Q: What does HSE06 hybrid DFT give for orthorhombic AlGaBr₄ in #52?
A: The calculated direct band gap is 4.75 eV and the calculated energy gap including spin-orbit interaction is 4.62 eV.

Task: estimate the HSE06 hybrid DFT result for BaMg2F8 in C2/m.
Answer: calculated direct band gap 4.11 eV and calculated energy gap including spin-orbit interaction 3.95 eV

Q: What does r2SCAN meta-GGA give for monoclinic AuNaSe₂ in #14?
A: The calculated direct band gap is 1.24 eV and the calculated energy gap including spin-orbit interaction is 1.11 eV.

Task: estimate the HSE06 hybrid DFT result for trigonal Rb₃TlSe₂O₈ in #164.
Answer: calculated direct band gap 5.40 eV, calculated energy gap including spin-orbit interaction 4.68 eV and calculated min. direct gap (incl. SOC) 5.24 eV

Q: What does G₀W₀@PBE give for cubic CsPbCl3 in Pm-3m (on the r2SCAN+rVV10 structure)?
A: The calculated direct band gap is 3.51 eV.

Task: estimate the G₀W₀@r2SCAN result for monoclinic KAsSe₂ in #9 (geometry from r2SCAN plus rVV10 nonlocal correlation).
Answer: calculated direct band gap 2.97 eV

Task: estimate the r2SCAN+rVV10 result for monoclinic InTl₅O₄ in #12.
Answer: calculated direct band gap 1.05 eV and calculated energy gap including spin-orbit interaction 0.42 eV

Task: estimate the HSE06 hybrid DFT result for triclinic C₂₂H₄₀N₆NiO₂ in #2.
Answer: calculated direct band gap 4.88 eV

Task: estimate the r2SCAN+rVV10 result for rhombohedral PbLiP in #166.
Answer: calculated direct band gap 0.37 eV and calculated energy gap including spin-orbit interaction 0.17 eV

Q: What does r2SCAN+D4 give for β-sodium ferrite?
A: The calculated direct band gap is 2.68 eV.

Q: What does HSE06 hybrid DFT give for Ac(CN2)Cl in P21/m?
A: The calculated direct band gap is 5.44 eV, the theoretical density is 5.79 g/cm³ and the energy above the lowest-energy combination of other phases is -45 meV/atom.

Q: What does HSE06 hybrid DFT give for Cs2GdTbTe4 in P-3m1 (remark: 4f levels left out)?
A: The calculated direct band gap is 1.94 eV.